Simulation summary

hexagonal TaB₂ | vdW-DF-cx | cell volume: 27.43 Å³ | number of formula units Z: 1
ZnTe | bond-order (force field) | cell volume: 219.1 Å³ | number of formula units Z: 4
Au₃RbSe₂ [P3̄m1, #164] | r2SCAN+rVV10 | cell volume (Z = 1): 167.8 Å³
TaWSe₂Te₂ [P6̄m2, #187] | optB86b-vdW | cell volume: 141.8 Å³ | number of atoms in the cell: 6 | volume per atom: 23.63 Å³
Cu2CdSn [P-6m2] | DFT (PBE) | cell volume (4 atoms): 76.51 Å³ | volume per atom: 19.13 Å³
Pd2Zn3 [P-3m1] | rVV10 | cell volume: 84.37 Å³ | number of atoms in the cell: 5
Hg₃B₂O₆ [R3̄c, #167] | r2SCAN+rVV10 | cell volume (hexagonal axes, 66 atoms): 877.8 Å³
VTiO₄ [C2/m, #12] | DFT (PBEsol) | cell volume (Z = 4): 276.1 Å³
BiMg₂KTe [Pnma, #62] | HSE06+D3 | cell volume (20 atoms): 628.0 Å³
YLiI₄ [P2/m, #10] | HSE06+D3 | cell volume: 230.0 Å³ | number of formula units Z: 1
Ga₂Mg₂Cu₂Cs₄Se₅S₃ [C2, #5] | HSEsol | cell volume: 1896 Å³ | number of atoms in the cell: 72
Fe7Co [Im-3m] | EAM (force field) | cell volume: 186.3 Å³ | number of atoms in the cell: 16